DFT results

r2SCAN gives GdPt in Pnma a L* (CIELAB colour) of 72, a redness (a*) of 0.00, a color parameter b* of -4 and a C* (CIELAB color) of 4. r2SCAN gives V2C in P-3m1 a formation energy of -0.56 eV per atom. Experiment gives V2C (phase not stated) a formation enthalpy of -147.5 kJ/mol (298 K). PBEsol predicts that HfCuSi in Pnma has a R(589 nm) of 50.11 %, a 589 nm refractive index of 3.641, an extinction coefficient at 589 nm of 2.767, a 193 nm refractive index of 1.840 and an extinction coefficient at 193 nm of 2.494. HSE06 gives Li$_{4}$RhZrO$_{6}$ in C2 a maximum absolute site-projected moment within Rh spheres of 0.59 μ_B.